Task: estimate the r2SCAN meta-GGA result for tetragonal Sr4ScIn5 (space group P4/mmm).
Answer: average net Bader charge per Sr atom 1.27 e, average net Bader charge per Sc atom 1.37 e and average net Bader charge per In atom -1.29 e

Task: estimate the the study of adsorption in HSE06 (starting from r²SCAN's structures) result for the (0001) surface plane of trigonal Nb10Ge7 (space group P-31m).
Answer: adsorption energy E_ads of H at the HSE06 level -1.06 eV, adsorption energy E_ads of N at the HSE06 level -2.34 eV and difference in adsorption energies (H minus N) at the HSE06 level 1.28 eV